Q: What does GGA-PBE give for Li5RuRhSi3 (I-4m2)?
A: The net moment is 0.00 μB/formula unit.

Q: What does HSEsol give for beta-Bi2O3?
A: The net moment is 0.00 μB/formula unit.

Task: estimate the r2SCAN+U result for Ru2VO4F2 (P42/mnm).
Answer: net moment 1.01 μB/formula unit

Q: What does r2SCAN+rVV10 give for Gd6NiTe2 (P-62m)?
A: The net moment is 47.34 μB/formula unit.

Task: estimate the r²SCAN result for Sc2BiO (P4/nmm).
Answer: net moment 0.00 μB/formula unit

Task: estimate the r²SCAN result for Ta3Ni5Si (P63/mcm).
Answer: net moment 3.36 μB/formula unit

Q: What does r²SCAN give for Zr2Ru3Sb2 (R3m)?
A: The net moment is 0.00 μB/formula unit.

Task: estimate the HSE result for Mg3MoN4 (I-42m).
Answer: net moment 0.00 μB/formula unit

Task: estimate the r²SCAN result for PtVB5P6O26 (P2).
Answer: net moment 0.00 μB/formula unit

Task: estimate the HSE result for MnSnAl (P42/mmc) (remark: another spin order may be lower).
Answer: net moment 3.68 μB/formula unit

Q: What does r2SCAN+rVV10 give for Sc5SiTe5 (C2/m)?
A: The net moment is 0.00 μB/formula unit.

Q: What does r²SCAN give for Sc3TaN4 (R-3m)?
A: The net moment is 0.00 μB/formula unit.